Computed values

La6N4SeS (C2/m) | MACE-MPA-0 (machine-learned potential) | cell volume V: 508.8 Å³ | number of atoms in the cell: 24 | volume per atom: 21.20 Å³
Mg4ZnCdSe6 (P1) | DFT-r2SCAN | unit cell volume: 312.9 Å³ | number of atoms in the cell: 12
Zr3Nb3Ir2 (Pmm2) | DFT-r2SCAN | unit-cell volume (Z = 1): 146.3 Å³
tetragonal Sc9Hf2Zr (P4/mmm, No. 123) | DFT-r2SCAN | volume of the unit cell (12 atoms): 289.2 Å³ | volume per atom: 24.10 Å³
orthorhombic TaWB (Cmcm, No. 63) | TM | unit cell volume (Z = 4): 153.0 Å³ | volume per atom: 12.75 Å³
rhombohedral TiBe3 (R-3m, No. 166) | DFT-r2SCAN | unit cell volume (hexagonal axes): 367.9 Å³ | number of atoms in the cell: 36
orthorhombic EuNiZnAl2 (Fmm2, No. 42) | DFT-PBEsol | cell volume V (Z = 4): 356.6 Å³
orthorhombic Ta4Nb4MnFe (Cmmm, No. 65) | HISS | cell volume V: 328.0 Å³ | number of atoms in the cell: 20 | volume per atom: 16.40 Å³
monoclinic ordered TlI0.25Cl0.75 (Pm, No. 6) | r2SCAN+rVV10 | volume of the conventional unit cell (8 atoms): 256.0 Å³ | volume per atom: 32.00 Å³
rhombohedral AuIrTe2 (R-3m, No. 166) | DFT-r2SCAN | cell volume V (hexagonal axes, 12 atoms): 326.3 Å³
rhombohedral ordered In1.5Al0.5O3 (R3, No. 146) | DFT-r2SCAN | cell volume V (hexagonal axes): 345.9 Å³ | number of atoms in the cell: 30 | volume per atom: 11.53 Å³
MgTiF6 (R-3) | DFT-PBEsol (remark: doubtful: two programs disagree under PBEsol) | volume of the conventional unit cell (hexagonal axes, 24 atoms): 342.3 Å³